{"compound": "MnFeCo2", "space_group": "P4mm", "method": "DFT (PBEsol)", "remark": "doubtful", "cell volume V [Å³]": 40.98, "number of formula units Z": 1, "volume per atom [Å³]": 10.25}
{"compound": "Mg2Zn4Se3S2Te", "space_group": "P1", "method": "hybrid DFT (HSE06)", "unit cell volume (12 atoms) [Å³]": 287.4}
{"compound": "In3Al2As2NP2", "space_group": "Cm", "method": "DFT (r2SCAN)", "unit cell volume (20 atoms) [Å³]": 437.4}
{"compound": "NbPt3S8", "space_group": "P-3m1", "method": "rev-vdW-DF2", "cell volume V (Z = 1) [Å³]": 225.7, "volume per atom [Å³]": 18.81}
{"compound": "SrGe2Cl6", "space_group": "C2/m", "method": "SCAN+rVV10", "unit cell volume [Å³]": 471.9, "number of atoms in the cell": 18, "volume per atom [Å³]": 26.22}
{"compound": "Na3Cu3N2", "space_group": "R32", "method": "DFT (r2SCAN)", "unit cell volume (hexagonal axes, 24 atoms) [Å³]": 403.0}
{"compound": "Ba3Ca3Bi2SbH3", "space_group": "R32", "method": "SCAN+rVV10", "volume of the conventional unit cell (hexagonal axes, Z = 3) [Å³]": 1033}
{"compound": "Ca4Au5In", "space_group": "P4/mmm", "method": "DFT (PBEsol)", "unit cell volume (Z = 1) [Å³]": 221.2}
{"compound": "HfCuGe", "space_group": "P63/mmc", "method": "HISS", "unit cell volume (6 atoms) [Å³]": 94.89}
{"compound": "TiSn3S3Se5", "space_group": "P3m1", "method": "optB88-vdW", "unit-cell volume (12 atoms) [Å³]": 299.0}
{"compound": "BaCaSn", "space_group": "Pnma", "method": "r²SCAN+rVV10", "cell volume [Å³]": 450.1, "number of formula units Z": 4, "volume per atom [Å³]": 37.51}
{"compound": "AlB3N2P2", "space_group": "R3m", "method": "DFT (PBEsol)", "conventional cell volume (hexagonal axes, Z = 3) [Å³]": 238.5}